{"compound": "Ba₄MgSi₂N₆", "space_group": "Fddd, no. 70", "system": "electron transport", "method": "r2SCAN + spin-orbit coupling", "max. power factor/τ (T = 300 K) [×10¹⁰ W/(m K² s)]": 8.6, "max. power factor/τ (T = 600 K) [×10¹⁰ W/(m K² s)]": 20, "max. power factor/τ (T = 900 K) [×10¹⁰ W/(m K² s)]": 29}
{"compound": "Nb₆VAl", "space_group": "Cmmm, no. 65", "method": "r2SCAN", "L* value": 82, "color coordinate a*": 1, "b*": 6, "chroma C*": 6}
{"compound": "Nb₂Fe", "space_group": "I4/mcm, no. 140", "method": "r2SCAN", "lowest optical-branch frequency at the BZ center (negative for an imaginary mode) [1/cm]": 93.22}
{"compound": "Li₂FeAlO₄", "space_group": "Pc, no. 7", "method": "r2SCAN+U", "max. atomic moment [μ_B]": 3.80, "spontaneous magnetization [T]": 0.00, "energy of the lowest non-ferromagnetic order relative to the ferromagnetic state [meV per magnetic atom]": -2}
{"compound": "(H₃O)C₂O₂Cl₃·5H₂O", "space_group": "P-1, no. 2", "method": "r2SCAN+rVV10", "hull distance [meV per atom]": 97, "crystal binding energy relative to isolated atoms [eV/atom]": 3.74, "mass density [g/cm^3]": 1.71}
{"compound": "CaCoO3", "space_group": "P-1", "method": "r2SCAN+U", "Néel point [K]": 9.7, "mean-field transition temperature T_MF [K]": 18, "paramagnetic Curie–Weiss temperature [K]": -12, "energy span of the magnon dispersion [meV]": 13, "speed of the fastest magnons [km s⁻¹]": 3.5, "slowest spin-wave velocity v_sw [km s⁻¹]": 1.0, "measured": "CaCoO3 (orthorhombic perovskite, Pnma): Néel temperature = 95 K"}
{"compound": "(11-20) Fe₃InSi₂ surface", "space_group": "P6/mmm, no. 191", "method": "r2SCAN", "specific surface energy [J/m2]": 1.78}
{"compound": "Ta3Ni4Cu", "space_group": "Pmmm", "method": "MACE-MPA-0 (machine-learned potential)", "cell volume per atom [Å³/atom]": 13.6}
{"compound": "VPt on β-Ga2O3(-201)", "method": "r2SCAN", "γ_int [J/m2]": 1.03}
{"compound": "WMo₃Se₄S₄", "space_group": "P3m1, no. 156", "method": "r2SCAN+rVV10", "first-order pressure coefficient of the electronic gap [meV/GPa]": -23.8, "theoretical slope of E_g versus the natural logarithm of volume [eV]": 0.95, "theoretical logarithmic volume derivative of the minimum direct bandgap [eV]": -1.34, "bulk modulus [GPa]": 39.9}
{"compound": "In₂CrTeO₈", "space_group": "Cmmm, no. 65", "system": "at 300 K", "method": "r2SCAN", "cutoff frequency for 50% of the phonon heat transport in 100 nm grains [1/cm]": 113, "cutoff frequency for 90% of the phonon heat transport in 100 nm grains [1/cm]": 250}
{"compound": "Zr₃Co₃Zn", "space_group": "Cmcm, no. 63", "method": "r2SCAN", "Zr 4d contribution to N(E_F) in states per eV per Zr atom": 0.66, "Co 3d contribution to N(E_F) in states per eV per Co atom": 0.52, "Zn 3d contribution to N(E_F) in states per eV per Zn atom": 0.015}
{"compound": "Y3Ru2Zn4", "space_group": "C2/m", "method": "r2SCAN", "shear elastic modulus [GPa]": 31.8, "E [GPa]": 85.1, "transverse contraction ratio": 0.34, "mass density [g/cm^3]": 6.97, "bulk modulus [GPa]": 85.1, "A_U": 1.2}
{"compound": "Sr₃Pd₂Cu", "space_group": "P-3m1, no. 164", "method": "r2SCAN", "bulk modulus B_0 [GPa]": 41}
{"compound": "SrLaAuTe₂S", "space_group": "Cmcm, no. 63", "method": "HSE06", "theoretical band gap E_g [eV]": 1.43}
{"compound": "Cs₃Na₂VF₉", "space_group": "C2/m, no. 12", "method": "HSE06", "theoretical smallest valence-to-conduction band separation at the same k-point [eV]": 3.37}
{"compound": "Ba₃Cd₂Sn₃", "space_group": "Cmcm, no. 63", "method": "r2SCAN", "mass density [g/cm^3]": 6.07, "E_compound − E_competing phases [meV per atom]": 19, "crystal binding energy relative to isolated atoms [eV/atom]": 2.93, "D(E_F) [per eV per atom]": 0.03}
{"compound": "K(HF)(H₂PO₄)", "space_group": "P2₁/c, no. 14", "method": "r2SCAN", "RMS atomic displacement (K, a axis, 298 K) [Å]": 0.161, "√⟨u_b²⟩ of K at 298 K [Å]": 0.176, "rms displacement of K along c at 298 K [Å]": 0.157, "RMS atomic displacement (H, a axis, 298 K) [Å]": 0.183, "√⟨u_b²⟩ of H at 298 K [Å]": 0.169, "rms displacement of H along c at 298 K [Å]": 0.179}
{"compound": "Hf₂MoIr", "space_group": "P4/mmm, no. 123", "method": "r2SCAN", "reflectivity for light of wavelength 450 nm [%]": 53, "reflectivity for light of wavelength 550 nm [%]": 49, "reflectivity for light of wavelength 633 nm [%]": 52, "reflectivity for light of wavelength 650 nm [%]": 52}
{"compound": "Co2C", "space_group": "Pnnm", "method": "r2SCAN", "max. atomic moment [μ_B]": 0.69, "spontaneous magnetization [T]": 0.00, "spin polarization ratio at the Fermi energy (absolute value) [%]": 0.00, "energy of the lowest non-ferromagnetic order relative to the ferromagnetic state [meV per magnetic atom]": -19}
{"compound": "Cs₂NaRhI₄Br₂", "space_group": "C2/m, no. 12", "method": "r2SCAN", "remark": "doubtful", "m_e* [m_e]": 1.08}
{"compound": "(01-12) Rb₄CdBr₆ surface", "space_group": "R-3c, no. 167", "system": "top layer Br, then 2 Rb, from the bulk band edges", "method": "HSE06", "surface electron affinity [eV]": 2.77}
{"compound": "Co₂Ga₃", "space_group": "P-3m1, no. 164", "method": "r2SCAN+DMFT at 600 K with a fixed double counting", "magnetic-ion character at the poorer band edge in DMFT, set to 0 if gapless or if a wide band determines the gap [%]": 0.00}
{"compound": "TaMnCoGa", "space_group": "F-43m", "method": "r2SCAN", "stiffness coefficient c11 [GPa]": 389, "stiffness coefficient c12 [GPa]": 155, "stiffness coefficient c44 [GPa]": 144}
{"compound": "Ir₂In₃", "space_group": "P-3m1, no. 164", "method": "r2SCAN", "ρ_ab (phonon-limited, 300 K) [μΩ cm]": 14.55, "c-axis ρ_e-ph at room temperature [μΩ cm]": 30.23, "electron-phonon coupling constant λ": 0.437, "electron mean free path λ (300 K) [nm]": 7.045}
{"compound": "Ca₂V₃O₈", "space_group": "P6₃, no. 173", "method": "HSE06", "electronic dielectric constant": 4.26, "refraction index": 2.06, "birefringence magnitude": 0.365, "reflectance in the transparent region below the gap": 0.121, "optical polarizability [Å³ per formula unit]": 20.1}
{"compound": "Cu₂Mg₃(AsO₄)₃", "space_group": "C2/c, no. 15", "method": "r2SCAN", "bulk modulus B_0 [GPa]": 118}
{"compound": "Ta₂Mn₃Si", "space_group": "P6₃/mmc, no. 194", "method": "r2SCAN", "formation enthalpy [eV/atom]": -0.35}
{"compound": "Be₂Ge₂As₃P", "space_group": "C2, no. 5", "system": "Si(Be) center", "method": "a hydrogen-like model (on r2SCAN's band mass)", "remark": "a hydrogen-like estimate", "E_C − E_D (HSE06) [eV]": 0.04, "HSE06 trap depth of the deepest defect level, relative to the nearest band edge [eV]": 0.14}
{"compound": "Sb₂AsS₂", "space_group": "C2/m, no. 12", "system": "Nb(Sb) center (3-fold site), 1 in 12", "method": "vdW-DF3-opt1", "theoretical energy gap between occupied and unoccupied states [eV]": 0.000}
{"compound": "Sr₂MnPt₃Ge₄", "space_group": "P-4m2, no. 115", "method": "r2SCAN + spin-orbit coupling", "MAE per unit volume [MJ/m³]": 0.52, "magnetocrystalline anisotropy (MCA) [meV per magnetic atom]": 0.64, "magnetocrystalline anisotropy field μ₀H_A [T]": 6.0, "magnetic hardness parameter": 3.71, "upper bound on (BH)_max [kJ/m³]": 9, "spin magnetisation [T]": 0.22}
{"compound": "Ni₃S", "space_group": "Cmcm, no. 63", "system": "+3% biaxial strain in the (001) plane", "method": "PBEsol+DMFT", "largest lasting magnetic moment of any d shell in the paramagnetic regime [μ_B]": 0.249, "max. d-shell μ_inst [μ_B]": 1.009, "quasiparticle mass enhancement factor m*/m_b": 1.908}